Calculated properties

compound  symmetry  system  functional  result  expt.
Bi3OTe3  P6_3/m, #176  -  r2SCAN+rVV10  λ_dip (reflectance) 660 nm; reflectance at the local minimum of the reflection spectrum 55 %  -
InCa2SbP  P2_1/m, #11  -  HSE  calculated band gap in the presence of spin-orbit coupling 0.00 eV  -
ordered In0.5Al0.5P0.5Sb0.5  P2_1/m, #11  (0 1 0) surface plane, 9.9 Å thick layer  TASK  mean density of states in a window of roughly ±0.2 eV centred on E_F 0.276 states/eV per atom  -
Pd6CuAg  P4/mmm  -  r²SCAN  shear modulus 49.4 GPa; Young's modulus of elasticity 135 GPa; Poisson ratio 0.37; ρ_calc 11.4 g/cm³; B 167 GPa; A_U 1.3  -
intermetallic CrRh2Pt  I-4m2, #119  -  r²SCAN  NN Cr–Rh separation 2.70 Å; NN Rh–Pt separation 2.70 Å  -
intermetallic La6Ag5  Immm, #71  -  r²SCAN  mean La Bader volume 27.3 Å^3; mean Ag Bader volume 31.9 Å^3  -
MoSe4Cl  P-1, #2  -  r2SCAN+rVV10  distance to the convex hull 18 meV atom⁻¹; crystal binding energy relative to isolated atoms 3.54 eV/atom; ρ_calc 5.12 g/cm³  -
P63/mmc AlTi4N3(0001) on Pm-3m SmRh(111)  -  -  r2SCAN+rVV10  ideal work of separation (W_sep) 3.85 J/m2; minimum interfacial distance 2.55 Å; work function of the film minus that of the substrate 1.19 eV  -
arsenopyrite-type FeAsTe  -  -  r²SCAN  Fe RMS displacement per axis at 298 K 0.056 Å; As RMS displacement per axis at 298 K 0.062 Å; Te RMS displacement per axis at 298 K 0.060 Å  -
Sb4AlN5  I-4m2  -  HSE  calculated band gap 0.00 eV  -
M-type TaHoO4  -  zirconium-on-holmium substitution  r2SCAN with HSE06 band edges  PL band width W(300 K) for hole capture by the 0 state 0.66 eV  -
Na2Li4PSb  Pmm2  -  HSE  calculated band gap 1.10 eV  -
MgSi (magnesium silicide)  P-1, #2  -  r²SCAN  unscreened free-carrier plasma energy ħω_p 3.62 eV; minimum unscreened ħω_p over polarizations 2.76 eV; first (lowest) plasmon energy 14.97 eV; fraction of incident sunlight absorbed by an opaque specimen 47 %; fraction of daylight transmitted by a 10-nm-thick film 17 %; energy width ΔE of the hyperbolic window 0.00 eV  -
Y5GeAs4  I4/m, #87  -  r²SCAN  mean interband ε″ (800–2500 nm) 14  -
intermetallic Y4HfIr5  P4/mmm, #123  -  r²SCAN  η of the EFG at Hf 0.00  -
intermetallic Ti2NbAu  P4/mmm, #123  -  WC  mean density of states in a window of roughly ±0.2 eV centred on E_F 1.115 states/eV per atom; Fermi velocity averaged over the Fermi surface 3.150 10⁵ m/s  -
MnIn6Cl8 (manganese indium chloride)  R-3, #148  -  r2SCAN+U+rVV10  Néel point 1.1 K; mean-field ordering temperature 1.7 K; Θ_CW -2.3 K; total magnon bandwidth W_mag 0.20 meV; maximum magnon velocity v_max 0.18 km/s; magnon velocity (minimum) 0.09 km/s  -
rutile SnO2  -  cobalt-on-tin substitution, substitution level 1/8  r²SCAN  calculated largest gap near E_F 0.732 eV; calculated HOMO-LUMO energy gap ΔE_HL 0.732 eV  undoped SnO2 (P42/mnm): band gap = 3.6 eV (bulk)
AgGa3As2Se2  P-4m2  -  r²SCAN  unit-cell edge length a 3.995 Å; length of lattice vector c 11.95 Å  -
CaBi2 on a Ge (110) substrate  -  -  r²SCAN  specific interfacial energy 0.25 J/m2  -
BaS (100) grown on CaO2H2 (0001)  -  -  r2SCAN+rVV10 with HSE06 band edges  valence band step from the substrate to the film 2.48 eV; conduction band step from the substrate to the film -0.60 eV  -
Y4As2TeSe  P2/m  -  r2SCAN+rVV10  second-order elastic constant C46 23.3 GPa  -
CaRb2Se2O8  R-3m, #166  -  r²SCAN  formation energy -1.68 eV/atom  -
intermetallic CuIn5  P4/mmm, #123  -  r²SCAN  reflectance at 450 nm 89 %; reflectance at 550 nm 89 %; reflectance at 633 nm 88 %; reflectance at 650 nm 87 %  -